Computed values

When alpha-cesium lead iodide is calculated with GW (G0W0 from PBE), the theoretical Eg^dir is 2.064 eV.
We ran GGA-PBEsol on ZrNiSi [I4/mmm] and found that its lowest Γ-point phonon frequency excluding acoustic modes (imaginary reported as negative) is 153.5 cm-1, its ρph(300 K) in the ab plane is 31.14 μΩ cm, its e-ph resistivity at room temperature (I ∥ c) is 13.36 μΩ cm, its electron-phonon interaction constant lambda is 0.312 and its 300 K electron mean free path is 6.635 nm.
We ran r²SCAN on Ni2In-type strontium fluoride and found that its total energy relative to the CaF₂-type structure is 139.0 meV per atom.
We ran r2SCAN shifted to the HSE06 gap on Rb2SeO3 [P321] and found that its RI (long-wavelength limit) is 1.64, its high-frequency dielectric constant is 2.68, its index of refraction n for 589 nm light is 1.66, its Δn(λ → ∞) is 0.085, its double refraction for 589 nm light is 0.091 and its Abbe number Vd is 42.
When Na2AlGaSSe3 [P1] is calculated with HSE, the density is 3.338 g/cm^3, the average nearest-neighbor distance ⟨dNN⟩ is 2.445 Å, the unit cell dimension a is 6.479 Å, the cell length b is 6.621 Å, the lattice constant c is 6.609 Å and the average distance from the Na site to its 4 nearest neighbors is 2.875 Å.
We ran r2SCAN with HSE06 band edges on a magnesium-on-yttrium substitution (MgY) in YSc3O6 [P21/m] and found that its N_unpaired (q = +1) is 0.00, its N_unpaired (q = 0) is 1 and its N_unpaired (q = -1) is 0.00.
When Sr6Bi2AsSe [P21/c] is calculated with r2SCAN+rVV10, the total ms (with SOC) is 0.97 μB per formula unit.
We ran HSE06 + spin-orbit coupling on the interface of GaSb with In0.0625Al0.9375As on a (110) In0.54Al0.46As substrate and found that its conduction band lineup (second layer measured from the first layer) is 0.0786 eV, its valence band lineup (first layer measured from the second layer) is 1.30 eV, its theoretical bandgap of the first layer is 0.404 eV and its theoretical bandgap of the second layer is 1.78 eV.
When Zn3Fe3(AsO4)4 [P21/c] is calculated with r2SCAN+U, the n(As 4p) per atom summed over filled states is 1.2, the normalized first moment of the occupied As 4p projected density of states about the VBM is -6.36 eV, the n(O 2p) per atom summed over filled states is 5.1 and the normalized first moment of the occupied O 2p projected density of states about the VBM is -4.26 eV.
When Cd4Hg2Se3Te3 [Pm] is calculated with LDA, the theoretical energy gap between occupied and unoccupied states is 0.025 eV.
We ran r2SCAN+rVV10 on ordered Tl2Te0.5S0.5 [C2/c] and found that its volume is 31 A^3/atom.
When ordered Sn0.125Si0.875 [Pmm2] (at 0.5 GPa) is calculated with GFN1-xTB (tight binding), the volume is 23 A^3/atom.
When NiRhPd2 [P4/mmm] is calculated with r²SCAN, the μ0M is 0.60 T and the degree of spin polarisation at the Fermi energy is -71 %.
We ran r2SCAN+rVV10 on Rb3Al2As3 [P21/m] and found that its average Rb Bader charge is 0.75 e, its average Al Bader charge is 2.00 e and its average As Bader charge is -2.08 e.
When Mn17Fe12 [I-43m] is calculated with r2SCAN + spin-orbit coupling, the Fe orbital moment for magnetization along the a axis is 0.038 μB.
When C16H26Co2O4P2 [P-1] is calculated with r2SCAN+rVV10, the Vzz at the Co nucleus is -9.92 ×10²¹ V/m², the η of the EFG at Co is 0.91, the size of the Co NMR quadrupolar coupling CQ is 101 MHz, the highest ν_NQR(Co) is 19.7 MHz, the Vzz at the P nucleus is -6.76 ×10²¹ V/m² and the η of the EFG at P is 0.08.
We ran r2SCAN+rVV10 on C6H8Be2F6N4 [C2/c] and found that its shear modulus of elasticity is 12.1 GPa, its Young's modulus is 31.5 GPa, its lateral contraction ratio ν is 0.30, its density is 1.96 g/cm^3, its bulk modulus (K) is 25.5 GPa and its universal elastic anisotropy (AU) is 1.4.
We ran r²SCAN on NiAl8 [I4/mmm] and found that its optical reflectivity R at 450 nm is 75 %, its optical reflectivity R at 550 nm is 76 %, its optical reflectivity R at 633 nm is 79 % and its optical reflectivity R at 650 nm is 80 %.
When YCoF7 [P21/c] is calculated with HSE, the theoretical direct band gap is 3.55 eV.
We ran HSE on Mg5ZnN4 [Pmmn] and found that its high-frequency dielectric constant is 5.01, its refractive index is 2.24, its double refraction is 0.097, its sub-bandgap reflectance is 0.146 and its electronic polarizability is 16.6 Å³ per formula unit.
When Au3SbSeTe3 [R3m] is calculated with r²SCAN, the formation energy per atom is 0.1 eV atom⁻¹.
We ran r²SCAN on IrPdPt2 [P4/mmm] and found that its average spin moment ms per Ir site including the moments it induces is 0.79 μB.
When amorphous Ge20S53.6Se26.4 is calculated with r2SCAN+D3 (remark: a learned potential made the glass), the energy of formation is -0.125 eV atom⁻¹.
When hydrogen at an interstitial site (H_i) in Be2Si2As3P [C2] is calculated with HSE, the charge-state transition level (-1/+1) referenced to the VBM is 1.00 eV and the charge-state transition level (-1/+1) under the CBM is 0.60 eV.